First-principles data

With r²SCAN+U+rVV10, we obtain for KCrSn2Br8 (P-1) a unit cell volume (12 atoms) of 375.7 Å³.
With DFT-PBE, we obtain for the strontium hafnium lead oxide Sr2HfPbO6 (P4/m, tetragonal) a unit cell volume (10 atoms) of 145.9 Å³.
With DFT-PBEsol, we obtain for V2Nb2CN (P3m1) a unit cell volume (Z = 1) of 72.52 Å³.
With r²SCAN+rVV10, we obtain for the cadmium gallium antimonide Cd3GaSb3 (P21/c, monoclinic) a unit cell volume (28 atoms) of 812.3 Å³.
With PET-OMat-S (machine-learned potential), we obtain for the potassium palladium oxide KPd2O3 (R-3m, rhombohedral) a unit cell volume (hexagonal axes) of 624.0 Å³ and a number of formula units Z of 6.
With DFT-r2SCAN, we obtain for Mg5Ni2Mn5O7 (P4/mmm) a unit cell volume of 201.6 Å³ and a number of atoms in the cell of 19.
Calculations on Heusler LiAg2Sn (Fm-3m) with PET-MAD-S 1.6 (machine-learned potential) yield a unit cell volume of 289.4 Å³ and a number of formula units Z of 4.
With DFT-r2SCAN, we obtain for the Ca-Pt-Al compound CaPt3Al2 (P6/mmm, hexagonal) a unit cell volume of 105.7 Å³, a number of atoms in the cell of 6 and a volume per atom of 17.62 Å³.
Calculations on Sr2Ti2Sb2OF2 (I4/mmm, tetragonal) with DFT-r2SCAN yield a unit cell volume (18 atoms) of 356.0 Å³.
With PET-OMat-S+D3(BJ) (machine-learned potential), we obtain for Sc5YN6 (P4/mmm) a unit cell volume (12 atoms) of 141.6 Å³ and a volume per atom of 11.80 Å³.
Calculations on the chromium gold gallium carbide Cr4AuGaC2 (P-6m2, hexagonal) with DFT-PBEsol yield a unit cell volume of 89.11 Å³, a number of formula units Z of 1 and a volume per atom of 11.14 Å³.
With DFT-r2SCAN, we obtain for the lithium nickel platinum antimonide Li4NiPtSb2 (I-42d, tetragonal) a unit cell volume of 477.1 Å³, a number of formula units Z of 4 and a volume per atom of 14.91 Å³.
Calculations on the Ta-Mo-Pd compound Ta2MoPd (Fm-3m, cubic) with OFR2 yield a unit cell volume of 261.8 Å³ and a number of atoms in the cell of 16.
With r²SCAN-L, we obtain for the Sc-Al compound Sc2Al3 (P4/m, tetragonal) a unit cell volume (10 atoms) of 183.8 Å³.
Calculations on Sb2Te3 (R-3m) with revPBE+D3 yield a unit cell volume (hexagonal axes, 15 atoms) of 499.1 Å³ and a volume per atom of 33.27 Å³.
With DFT-PBE, we obtain for the Hf-Ni compound Hf2Ni (I4/mcm, tetragonal) a unit cell volume of 215.3 Å³ and a number of formula units Z of 4.
With DFT-r2SCAN, we obtain for the Ca-Rh-In compound CaRh6In5 (Cmmm, orthorhombic) a unit cell volume of 403.2 Å³ and a number of formula units Z of 2.
Calculations on the lithium silver aluminum oxide LiAg7Al8O16 (P1, triclinic) with r²SCANh yield a unit cell volume (Z = 1) of 397.8 Å³.
Calculations on NiSi (Pmmn) with PET-OMAD-S (machine-learned potential) yield a unit cell volume of 45.23 Å³ and a number of atoms in the cell of 4.
Calculations on In4AlN5 (R3m) with DFT-HSE06 yield a unit cell volume (hexagonal axes) of 432.9 Å³, a number of atoms in the cell of 30 and a volume per atom of 14.43 Å³.
With DFT-PBEsol, we obtain for the Pt-Ag compound Pt3Ag5 (Cmmm, orthorhombic) a unit cell volume of 254.4 Å³ and a number of atoms in the cell of 16.
With DFT (LDA), we obtain for Ta4GeSi7 (Pmm2, orthorhombic) a unit cell volume of 173.0 Å³, a number of formula units Z of 1 and a volume per atom of 14.42 Å³.
Calculations on the Sr-Sc-Zn-Ga compound SrScZn2Ga2 (P-3m1, trigonal) with PET-OMat-S (machine-learned potential) yield a unit cell volume of 128.5 Å³ and a number of formula units Z of 1.
With r²SCAN+U, we obtain for ZnMnO2 (Pna21) a unit cell volume (Z = 4) of 201.1 Å³.
With DFT-r2SCAN, we obtain for ordered TlIn0.5Al0.5F3 (R-3, rhombohedral) a unit cell volume (hexagonal axes, 30 atoms) of 507.3 Å³ and a volume per atom of 16.91 Å³.
With DFT-r2SCAN, we obtain for Tb2ZrSe5 (Pnma) a unit cell volume of 751.4 Å³ and a number of atoms in the cell of 32.
With DFT-r2SCAN, we obtain for Ta2MoO8 (Cmm2) a unit cell volume of 305.0 Å³, a number of formula units Z of 2 and a volume per atom of 13.86 Å³.
Calculations on cubic CsSnI3 (Pm-3m) with PBE+SOC yield a unit cell volume (5 atoms) of 251.0 Å³.
With DFT-PBEsol, we obtain for the silver zinc gallium selenide AgZnGaSe3 (P1, triclinic) a unit cell volume (6 atoms) of 142.0 Å³.
With PET-OMAD-S (machine-learned potential), we obtain for CaMoS2Cl (I-4m2, tetragonal) a unit cell volume of 234.0 Å³ and a number of atoms in the cell of 10.
With MACE-MPA-0 (machine-learned potential), we obtain for the gallium aluminum oxide GaAl3O6 (Pm, monoclinic) a unit cell volume of 96.89 Å³ and a number of formula units Z of 1.
With DFT-r2SCAN, we obtain for the potassium lithium indium arsenide K2LiInAs2 (Cmce, orthorhombic) a unit cell volume of 1287 Å³, a number of atoms in the cell of 48 and a volume per atom of 26.81 Å³.